Computed values

Crystal & Symmetry & System & Theory & Workfunction [eV] & observed \\
\hline
(001) Ga$_{5}$PtU surface & P4/mmm & 2 Ga termination above Pt & r²SCAN & 3.8 & - \\
(010) Sn$_{4}$NiLu surface & Cmmm & a half-occupied layer of Sn termination above Ni & r²SCAN & 4.6 & - \\
(111) Rh$_{2}$Gd surface & Fd$\bar{3}$m & Gd termination above 3 Rh & r²SCAN & 2.2 & - \\
(112) ThSi2-type yttrium disilicide surface & - & - & r²SCAN & 4.0 & YSi2 (phase not stated): work function = 3.26 eV \\
(210) B2 MgDy surface & - & - & r²SCAN & 3.3 & - \\
(001) In$_{2}$Au$_{3}$Pd$_{4}$ surface & C2/m & 8.3 Å thin film & r²SCAN+rVV10 & 4.9 & - \\
(110) Ga$_{3}$PdIr$_{2}$ surface & P4/mmm & 10.3 Å thin film & v2-sregTM & 4.9 & - \\
Ti4SnC3 & P63/mmc & (10-12) surface & GGA-PBEsol & 3.6 & - \\